Calculated properties

rutile TiO₂
functional: WC
unit cell volume (6 atoms): 62.29 Å³
volume per atom: 10.38 Å³

HfTiNiSi₂ in I4̄m2, #119
functional: PBEsol
unit cell volume: 149.9 Å³
number of formula units Z: 2

CaZrN₂ in R3̄m, #166
functional: PET-OMAD-S (machine-learned potential)
volume of the unit cell (hexagonal axes, 12 atoms): 155.8 Å³

Ta₁₆AgAu in C2/m, #12
functional: PBEsol
cell volume V (Z = 2): 631.9 Å³

HfPdCu in P4/mmm, #123
functional: MACE-MPA-0 (machine-learned potential)
unit cell volume (6 atoms): 97.98 Å³

Mn₆Al₂GaSi₃ in Immm, #71
functional: HSE06
remark: doubtful: it relaxed to a cell whose proportions differ from the given one's by over 8%
unit cell volume (Z = 2): 354.1 Å³

SrSnNb₂O₆ in P4/mmm, #123
functional: vdW-DF-C09
volume of the conventional unit cell: 131.2 Å³
number of formula units Z: 1

Al₄N₃Sb in P4̄m2, #115
functional: PBEsol
volume of the unit cell (8 atoms): 113.7 Å³

LaAg₂Sn₂ in P4/nmm, #129
functional: r²SCAN
unit-cell volume (10 atoms): 246.5 Å³

AlB2-type WB₂
functional: PET-MAD-S 1.6 (machine-learned potential)
cell volume V (Z = 1): 26.21 Å³

WO₃ in P4/nmm, #129
functional: PET-OMat-S (machine-learned potential)
conventional cell volume: 114.8 Å³
number of formula units Z: 2
volume per atom: 14.35 Å³

YAlBN₃ in P3m1, #156
functional: PET-OMat-S (machine-learned potential)
unit cell volume (Z = 2): 138.0 Å³

hexagonal BaAl2O4 in P63
functional: r²SCAN
unit-cell volume: 832.7 Å³
number of formula units Z: 8

Mn2O3 in R-3
functional: r²SCAN
unit-cell volume (hexagonal axes): 2373 Å³
number of atoms in the cell: 240

SrRhPd₄As₃ in Cmcm, #63
functional: r²SCAN
cell volume V (Z = 4): 656.6 Å³
volume per atom: 18.24 Å³

ZnPbBi₂ in P4/mmm, #123
functional: PET-OMat-S (machine-learned potential)
unit cell volume: 114.1 Å³
number of atoms in the cell: 4